Simulation summary

the MgB7 (011)/Ba2ZnN2 (110) interface was studied in r2SCAN+rVV10, where its ideal work of separation (W_sep) equals 2.31 J m⁻², its minimum distance across the interface d_min equals 1.51 angstrom and its interface dipole barrier equals 2.76 eV.
Within r2SCAN+rVV10, Bi(0001) on W5Si3(101) (W5Si3 structure) is found to have a separation work of 1.38 J m⁻², a Wad (capped at 2γ_metal) of 0.62 J m⁻², a Young's contact angle of 0 degrees and an interlayer distance at the interface of 2.15 angstrom.
the Pt2Si (100)/monoclinic ZrO2 (111) interface was studied in r2SCAN+rVV10 (remark: this method failed a lab check: work of separation), where its ideal work of separation (W_sep) equals 1.47 J m⁻².
the ScAlN2 (010) [wurtzite (10-10)]/NdN (100) interface was studied in r2SCAN+rVV10, where its ideal work of separation (W_sep) equals 1.33 J m⁻², its minimum distance across the interface d_min equals 2.22 angstrom and its interface dipole barrier equals -0.651 eV.
the LaLuO3 (001)/CaCl2 (010) interface was studied in r2SCAN+rVV10, where its ideal work of separation (W_sep) equals 1.20 J m⁻², its minimum distance across the interface d_min equals 2.23 angstrom and its interface dipole barrier equals -2.27 eV.
the Nb (110)/AlP (110) interface was studied in r2SCAN+rVV10 (remark: this method failed a lab check: work of separation), where its ideal work of separation (W_sep) equals 2.77 J m⁻².
Within r2SCAN+rVV10, the NbFeSb (110)/cubic HfO2 (110) interface, fit 2 is found to have an ideal work of separation (W_sep) of 1.93 J m⁻², a minimum distance across the interface d_min of 1.90 angstrom and an interface dipole barrier of 1.25 eV.
Fm-3m Cs2TeBr6(111) on R-3m Bi2Te3(0001) was studied in r2SCAN+rVV10, where its ideal work of separation (W_sep) equals 0.22 J m⁻², its minimum distance across the interface d_min equals 3.78 angstrom and its interface dipole barrier equals -0.16 eV.
Pm-3m BaSnO3(100) on F-43m GaAs(100), fit 2 was studied in r2SCAN+rVV10, where its ideal work of separation (W_sep) equals 1.38 J m⁻², its minimum distance across the interface d_min equals 1.87 angstrom and its interface dipole barrier equals 0.168 eV.
Within r2SCAN+rVV10, the Hf3AlN (010)/Se (10-10) interface (remark: this method failed a lab check: work of separation) is found to have an ideal work of separation (W_sep) of 4.68 J m⁻².
the TaN (10-10) [P-6m2]/hexagonal MoTe2 (0001) interface was studied in r2SCAN+rVV10 (remark: this method failed a lab check: work of separation), where its ideal work of separation (W_sep) equals 0.51 J m⁻².
Within r2SCAN+rVV10, the LaBO3 (101)/ZnO (10-10) interface is found to have an ideal work of separation (W_sep) of 1.13 J m⁻², a minimum distance across the interface d_min of 2.01 angstrom and an interface dipole barrier of -0.726 eV.
Within r2SCAN+rVV10, P63/mmc Ru(10-10) on I4/mmm Sr2TiO4(001) (remark: this method failed a lab check: work of separation) is found to have an ideal work of separation (W_sep) of 1.26 J m⁻².
the BaO (100)/K2Pt (111) interface was studied in r2SCAN+rVV10, where its ideal work of separation (W_sep) equals 0.332 J m⁻², its minimum distance across the interface d_min equals 2.78 angstrom and its interface dipole barrier equals 0.356 eV.
Within r2SCAN+rVV10, the SrIn2O4 (100)/Li2O (111) interface is found to have an ideal work of separation (W_sep) of 1.62 J m⁻², a minimum distance across the interface d_min of 1.84 angstrom and an interface dipole barrier of 1.58 eV.
the WSe2 (0001)/Ba3V2O8 (0001) interface was studied in r2SCAN+rVV10, where its ideal work of separation (W_sep) equals 0.329 J m⁻², its minimum distance across the interface d_min equals 3.57 angstrom and its interface dipole barrier equals 0.400 eV.